AgIrTeO6 (P-31c), at 600 K by DFT (r2SCAN) -> a-axis lattice thermal conductivity 3.8 W/m·K, κ_ph ∥ b 3.8 W/m·K, lattice part of the thermal conductivity along c 0.85 W/m·K
arsenopyrite-type RuSbTe, 300 K by DFT (r2SCAN) -> lattice component of thermal conductivity (κ_l) 18 W/m·K, k_L (no isotope scattering) 19 W/m·K, lattice thermal conductivity at a grain size of 100 nm 9.0 W/m·K, thermal diffusivity α (lattice only) 10 mm²/s, constant-volume volumetric heat capacity ρc_v 1.75 MJ/(m³ K), heat-capacity-weighted anharmonic linewidth (% of frequency) 0.24
Mn2CaSb2 (P-3m1), 300 K by r2SCAN+rVV10 -> lattice component of thermal conductivity (κ_l) 5.8 W/m·K, k_L (no isotope scattering) 5.8 W/m·K, lattice thermal conductivity at a grain size of 100 nm 3.8 W/m·K, thermal diffusivity α (lattice only) 3.8 mm²/s, constant-volume volumetric heat capacity ρc_v 1.53 MJ/(m³ K), heat-capacity-weighted anharmonic linewidth (% of frequency) 0.98
YAlS3 (Pnma), at 300 K by DFT (r2SCAN) -> lattice component of thermal conductivity (κ_l) 2.4 W/m·K, k_L (no isotope scattering) 2.4 W/m·K, lattice thermal conductivity at a grain size of 100 nm 2.0 W/m·K, thermal diffusivity α (lattice only) 1.2 mm²/s, constant-volume volumetric heat capacity ρc_v 1.93 MJ/(m³ K), heat-capacity-weighted anharmonic linewidth (% of frequency) 2.9